First-principles data

Q: What does r2SCAN meta-GGA give for ZrNiPt2 intermetallic (P4/mmm)?
A: The volume of the conventional unit cell (Z = 1) is 60.92 Å³.

Task: estimate the r2SCAN+U result for Cs3Sr2PuO6 (cesium strontium plutonium oxide) (C2/m).
Answer: unit cell volume (24 atoms) 482.4 Å³

Q: What does DFT (PBEsol) give for LaCuAuGe2 (I-4m2)?
A: The cell volume V (Z = 2) is 190.0 Å³ and the volume per atom is 19.00 Å³.

Q: What does DFT-LDA give for SnS2 (tin sulfide) (I-42d)?
A: The unit cell volume (Z = 4) is 304.1 Å³.